Simulation summary

Calculations on AlB2-type scandium diboride in P6/mmm, no. 191 (+3% uniaxial deformation along [0001]) with SevenNet-0 (machine-learned potential) yield a lowest Γ-point phonon frequency excluding acoustic modes (imaginary reported as negative) of 293.9 cm⁻¹.

With HSE06, we obtain for La2NiO4 in I4/mmm a largest sphere-integrated Ni moment magnitude of 1.62 μB. As measured, La2NiO4 (phase not stated) has an ordered moment of 1.68 μB (for Ni, neutron diffraction).

With r2SCAN, we obtain for Cd2CsBO3Cl2 in R32, no. 155 an ε∞ (isotropic average) of 2.415, a long-wavelength index of refraction (isotropic average) of 1.554 and an optical birefringence (extraordinary minus ordinary) of -0.006.

With LDA, we obtain for Sn2BaO3(001) surface in Imma, no. 74 (15.4 Å thick film) a theoretical lowest direct band-gap energy E_dir of 1.096 eV.

With r2SCAN+D3(BJ), we obtain for ScInTe3 in Cmc21 (-4.5% uniaxial strain along [100], other dimensions held) an elastic strain energy of 14.52 meV/atom and an axial stress under uniaxial loading (tensile positive) of -3.223 GPa.

With r2SCAN+rVV10, we obtain for Sr6AsN2Cl3 in C2/m, no. 12 an average partial charge on strontium by Bader partitioning of 1.44 e, an average partial charge on arsenic by Bader partitioning of -1.97 e, an average partial charge on nitrogen by Bader partitioning of -2.02 e and an average partial charge on chlorine by Bader partitioning of -0.88 e.

With r2SCAN+U, we obtain for AgCr(PO4)2 in P-1 (at 300 K) a phonon thermal conductivity along the a axis of 5.1 W/(m·K), a κ_lat (b axis) of 7.4 W/(m·K) and a lattice thermal conductivity κl in the c direction of 4.9 W/(m·K).

With r2SCAN, we obtain for wurtzite gallium nitride(10-10) surface a surface formation energy of 1.87 J m⁻².

With HSE06, we obtain for TlBaVF6 in P3m1 a theoretical minimum direct energy gap of 3.69 eV and a theoretical band gap with SOC of 3.62 eV.

With r2SCAN+rVV10, we obtain for amorphous Al54Hf25La21 oxide (remark: a learned potential made the glass) an ε∞ of 3.54 and a static dielectric constant κ of 15.1.

With HSE06 + spin-orbit coupling, we obtain for p-type carriers in SnGaBa2P in P21/m, no. 11 a Seebeck coefficient at 600 K and a carrier concentration of 1e+18 cm⁻³ of 114 uV/K, a Seebeck coefficient at 600 K and a carrier concentration of 1e+19 cm⁻³ of 220 uV/K, a Seebeck coefficient at 600 K and a carrier concentration of 1e+20 cm⁻³ of 122 uV/K and a Seebeck coefficient at 600 K and a carrier concentration of 1e+21 cm⁻³ of 36 uV/K.

With r2SCAN, we obtain for Ti2Au6In in C2/m a volume-normalised absorption cross-section of a small spherical particle in water over 400–700 nm of 12 μm²/μm³ and a volume-normalised absorption cross-section of a small spherical particle in water over 700–1350 nm of 4.1 μm²/μm³.

With r2SCAN, we obtain for Pd9Sc2Ca in R-3m, no. 166 a main component Vzz of the EFG tensor at Ca of 2.84 ×10²¹ V/m², a quadrupole asymmetry parameter for calcium of 0.00, a magnitude of CQ(Ca) of 2.80 MHz, a highest NQR transition frequency for Ca of 0.601 MHz, a main component Vzz of the EFG tensor at Sc of 0.93 ×10²¹ V/m² and a quadrupole asymmetry parameter for scandium of 0.00.

Calculations on AuSrF6 in P-1, no. 2 with r2SCAN shifted to the HSE06 gap yield a refractive index in the long-wavelength limit of 1.86, a high-frequency dielectric constant of 3.46, a n(589 nm) of 2.02, a long-wavelength refractive-index anisotropy of 0.295, a birefringence at 589 nm of 0.584 and a direct absorption edge (α = 1 μm⁻¹) of 2.61 eV.

With r2SCAN, we obtain for InPt2Mg3 in Cmmm, no. 65 an imaginary dielectric function ε2 (interband only) at 3 eV of 9.5 and an imaginary dielectric function ε2 (interband only) at 5 eV of 5.6.

With PBEsol, we obtain for ZnBa2F6 in P-3m1, no. 164 (-0.75% uniaxial deformation along [0001]) a static εr of 16.2.

With r2SCAN, we obtain for NiYLiGe in F-43m, no. 216 an energy above hull (E_hull) of 82 meV/atom, a cohesive energy per atom of 4.13 eV atom⁻¹ and a crystallographic density Dx of 6.12 g/cc.

Calculations on GaPd14Te in Amm2, no. 38 with r2SCAN yield a main component Vzz of the EFG tensor at Ga of 5.69 ×10²¹ V/m², a quadrupole asymmetry parameter for gallium of 0.86, a magnitude of CQ(Ga) of 23.5 MHz, a highest NQR transition frequency for Ga of 13.2 MHz, a main component Vzz of the EFG tensor at Te of -6.79 ×10²¹ V/m² and a quadrupole asymmetry parameter for tellurium of 0.83.

Calculations on ZnLaCaGe in F-43m, no. 216 with r2SCAN yield a Fermi-level density of states of 0.73 per eV per atom.

With r2SCAN, we obtain for In2Pd2Ca3 in Pbcm, no. 57 a ΔEf of -0.72 eV atom⁻¹.

With r2SCAN+U, we obtain for VGaO3 in P63/mmc, no. 194 a me* (∥ ab) of 3.5 mₑ and an electron effective mass along [001] of 1.5 mₑ.

With r2SCAN+U shifted to the HSE06 gap, we obtain for VNbO4 in C2/c, no. 15 a n (E ∥ b, λ = 589 nm) of 2.51, a n (λ = 589 nm, E at 7° to c) of 2.69 and an index of refraction at 589 nm approximately perpendicular to the bc-plane of 2.82.

With r2SCAN, we obtain for AlSc2Ga2N5 in R3m, no. 160 (under an applied pressure of 9 GPa) a cell parameter a of 3.012 Å, a lattice parameter c of 36.69 Å, a crystallographic density Dx of 5.641 g/cc, a mean NN distance of 2.111 Å, a minimum distance from Ga to its nearest neighbors of 2.091 Å and a d_max from Ga to its first coordination shell of 2.123 Å.

Calculations on Ba3Sn2O7 in I4/mmm with r2SCAN yield an occupation n_5p per Ba atom of 5.9, a centre of gravity of the occupied Ba 5p states with respect to the top of the valence band of -10.40 eV, an occupation n_5s per Sn atom of 0.6, a centre of gravity of the occupied Sn 5s states with respect to the top of the valence band of -6.35 eV, an occupation n_5p per Sn atom of 0.9 and a centre of gravity of the occupied Sn 5p states with respect to the top of the valence band of -3.61 eV.